| Crystal | Space group | Theory | Net moment [μB/formula unit] |
|---|---|---|---|
| Sn2VNb4 | R-3m, rhombohedral | DFT-PBEsol | 0.83 |